Calculated properties

Q: What does DFT-r2SCAN give for Be₂SrGe₂ [P4/nmm]?
A: The conventional cell volume is 170.6 Å³ and the number of atoms in the cell is 10.

Task: estimate the WC result for Ga₂PSb [P3m1].
Answer: unit cell volume 97.01 Å³ and number of formula units Z 1

Q: What does r2SCAN+rVV10 give for MnPbF₈ [C2/m]?
A: The cell volume is 256.8 Å³ and the number of formula units Z is 2.

Q: What does DFT-PBE give for Hf4C3N [R-3m]?
A: The volume of the conventional unit cell (hexagonal axes) is 296.6 Å³ and the number of atoms in the cell is 24.

Task: estimate the DFT-r2SCAN result for Tm₂Sr₃Si₅ [P2₁/m].
Answer: volume of the unit cell 488.6 Å³ and number of formula units Z 2

Task: estimate the DFT-HSE06 result for CrLaF₆ [Fm3̄m].
Answer: cell volume V (32 atoms) 607.3 Å³

Q: What does GFN1-xTB (tight binding) give for InAlGaBP₄ [Pm]?
A: The cell volume V is 159.9 Å³, the number of formula units Z is 1 and the volume per atom is 19.99 Å³.

Task: estimate the rVV10 result for NbMo3S2Se6 [P3m1].
Answer: cell volume 251.6 Å³ and number of atoms in the cell 12

Q: What does DFT-HSE06 give for Pt5AgSi [P4/mmm]?
A: The unit cell volume is 108.9 Å³ and the number of formula units Z is 1.

Q: What does DFT-HSE06 give for InSr [Cmcm]?
A: The unit cell volume is 284.5 Å³, the number of formula units Z is 4 and the volume per atom is 35.57 Å³.

Task: estimate the r2SCAN+rVV10 result for Be₂As₂O₇ [Pm].
Answer: volume of the unit cell (11 atoms) 111.4 Å³ and volume per atom 10.13 Å³

Task: estimate the MS2 result for NbTa₃K₄S₁₂ [R3m].
Answer: unit cell volume (hexagonal axes, 60 atoms) 1407 Å³